Task: estimate the DFT (LDA) result for RbSiH3 in P21/m.
Answer: unit cell volume 158.4 Å³, number of atoms in the cell 10 and volume per atom 15.84 Å³

Q: What does DFT-PBEsol give for orthorhombic CoAg in Cmmm, no. 65?
A: The unit cell volume is 218.6 Å³ and the number of formula units Z is 8.

Task: estimate the OFR2 result for tetragonal HfCr$_2$N in P4/nmm, no. 129.
Answer: unit cell volume (Z = 2) 92.84 Å³

Q: What does DFT-r2SCAN give for cubic Ra$_2$GdBiO$_6$ in Fm$\bar{3}$m, no. 225?
A: The unit cell volume (Z = 4) is 668.0 Å³.

Q: What does r2SCAN+D3(BJ) give for monoclinic HfPt$_2$S$_2$Se$_4$ in C2/m, no. 12?
A: The unit cell volume is 395.8 Å³ and the number of formula units Z is 2.

Q: What does DFT-PBE give for orthorhombic InAlAsSb in Pmm2, no. 25?
A: The unit cell volume is 118.7 Å³ and the number of atoms in the cell is 4.

Task: estimate the DFT-r2SCAN result for hexagonal CaPd$_5$ in P6/mmm, no. 191.
Answer: unit cell volume (Z = 1) 107.3 Å³

Task: estimate the DFT-r2SCAN result for orthorhombic VWCr$_2$ in Cmme, no. 67.
Answer: unit cell volume 897.3 Å³, number of atoms in the cell 64 and volume per atom 14.02 Å³

Task: estimate the DFT-r2SCAN result for hexagonal BaSn$_3$O$_4$ in P$\bar{6}$2c, no. 190.
Answer: unit cell volume (Z = 2) 312.2 Å³

Task: estimate the DFT-r2SCAN result for orthorhombic ScHfZrTi$_5$ in Amm2, no. 38.
Answer: unit cell volume 311.0 Å³ and number of formula units Z 2

Q: What does DFT-r2SCAN give for orthorhombic YTi$_2$Ir$_2$ in Fmmm, no. 69?
A: The unit cell volume is 383.7 Å³ and the number of atoms in the cell is 20.

Task: estimate the PET-OMAD-S (machine-learned potential) result for trigonal LaScNi$_2$Sn$_2$ in P$\bar{3}$m1, no. 164.
Answer: unit cell volume (6 atoms) 121.8 Å³ and volume per atom 20.30 Å³

Task: estimate the DFT-PBEsol result for Y2Ni2O5 in P42/m.
Answer: unit cell volume 201.2 Å³ and number of atoms in the cell 18

Task: estimate the SCAN result for orthorhombic TlKS in Pnma, no. 62.
Answer: unit cell volume 360.0 Å³, number of atoms in the cell 12 and volume per atom 30.00 Å³

Q: What does B3LYP+SOC give for triclinic Ba$_2$YLuO$_5$ in P1, no. 1?
A: The unit cell volume is 336.8 Å³ and the number of atoms in the cell is 18.

Task: estimate the r2SCAN+rVV10 result for IrSeI in P3m1.
Answer: unit cell volume (3 atoms) 73.08 Å³

Q: What does DFT-r2SCAN give for Mg4HgO5 in I4/m?
A: The unit cell volume is 209.9 Å³ and the number of formula units Z is 2.

Task: estimate the PET-OMat-S (machine-learned potential) result for MgBe3Te4 in P-43m.
Answer: unit cell volume 204.7 Å³ and number of formula units Z 1

Task: estimate the DFT-r2SCAN result for Ba4Mo13O14N7 in Pmna.
Answer: unit cell volume (Z = 2) 943.2 Å³ and volume per atom 12.41 Å³

Q: What does r2SCAN50 give for monoclinic AgInTe$_2$O$_8$ in C2/m, no. 12?
A: The unit cell volume is 381.3 Å³ and the number of atoms in the cell is 24.

Q: What does r2SCAN+rVV10 give for tetragonal Ba$_4$PtP$_2$ in I$\bar{4}$2d, no. 122?
A: The unit cell volume is 902.2 Å³ and the number of formula units Z is 4.

Task: estimate the vdW-DF2 result for orthorhombic ordered W$_{0.5}$Mo$_{0.5}$O$_3$ in Pmm2, no. 25.
Answer: unit cell volume 119.2 Å³ and number of atoms in the cell 8

Q: What does DFT-r2SCAN give for rhombohedral Y$_2$ScNi$_2$ in R$\bar{3}$, no. 148?
A: The unit cell volume (hexagonal axes) is 946.8 Å³ and the number of formula units Z is 9.

Task: estimate the DFT-r2SCAN result for tetragonal KMn$_2$CuP$_2$ in I4/mmm, no. 139.
Answer: unit cell volume 247.4 Å³ and number of formula units Z 2